First-principles data

1. monoclinic SrBiO<sub>2</sub>(NO<sub>3</sub>) (Cm): r²SCAN ratio of bulk to shear moduli (K/G) 2.10, longitudinal sound velocity 3.81 km s⁻¹, sound velocity v<sub>T</sub> (shear mode) 2.06 km s⁻¹, mean acoustic wave velocity 2.30 km s⁻¹, T<sub>D</sub> 277 K, glass limit of κ<sub>lat</sub> 0.73 W/mK
2. rhombohedral RuZrNbN<sub>2</sub> (R3m): HSE computed band gap E<sub>g</sub> 0.00 eV